First-principles data

When orthorhombic Ti13Ge2O30 (Pmmm, orthorhombic) is calculated with DFT (r2SCAN), the crystallographic density Dx is 4.17 g/cc and the E_coh is 6.48 eV per atom.

When Ag9Zn2In (P4/mmm) is calculated with DFT (r2SCAN), the (ρλ)_max (worst transport axis) is 11.4 ×10⁻¹⁶ Ω m².

We ran hybrid DFT (HSE06) on monoclinic AgCdInS3 (Cm, monoclinic) and found that its theoretical direct gap Eg^dir is 1.25 eV and its theoretical band gap with SOC is 1.24 eV.

We ran DFT-PBEsol on a neutral phosphorus vacancy (V_P) (site 1 of 3) in monoclinic Ga5AlN3P3 (Cm, monoclinic) (36-atom supercell, elemental reference states) and found that its energy of formation is 2.28 eV.

We ran r2SCAN + SOC on holes in Cd4ZnSe5 (R3m) (remark: The undoped crystal's own electrons and holes change the coefficient by 10 μV/K or more up to 10¹⁸ per cm³ at 900 K, and the second set's often at heavier doping and lower temperature too. Those values hang on the gap, and on giving electrons and holes the same relaxation time. r2SCAN usually makes a gap too narrow. HSE06 gives these bands a gap of 1.45 eV) and found that its S (600 K, doping 1e+18 cm⁻³) is 584 uV/K, its S (600 K, doping 1e+19 cm⁻³) is 388 uV/K, its S (600 K, doping 1e+20 cm⁻³) is 211 uV/K and its S (600 K, doping 1e+21 cm⁻³) is 91 uV/K.

When the orthorhombic CuPS(111) surface (Pnma, orthorhombic) is calculated with DFT (r2SCAN), the surface energy is 0.58 J m-2.

When n-type conduction in 3R-CuRhO2 is calculated with r2SCAN + SOC (remark: The undoped crystal's own electrons and holes change the coefficient by 10 μV/K or more up to 10¹⁹ per cm³ at 900 K, and the second set's often at heavier doping and lower temperature too. Those values hang on the gap, and on giving electrons and holes the same relaxation time. r2SCAN usually makes a gap too narrow. HSE06 gives these bands a gap of 2.26 eV), the maximum power factor per unit relaxation time (PF/τ) at 300 K is 21 ×10¹⁰ W/(m K² s), the maximum power factor per unit relaxation time (PF/τ) at 600 K is 56 ×10¹⁰ W/(m K² s) and the maximum power factor per unit relaxation time (PF/τ) at 900 K is 98 ×10¹⁰ W/(m K² s).

We ran DFT (r2SCAN) on CuAl7W12O48 (P1) and found that its crystallographic density Dx is 5.15 g/cc, its formation energy with respect to competing phases is 28 meV/atom and its E_coh is 6.32 eV per atom.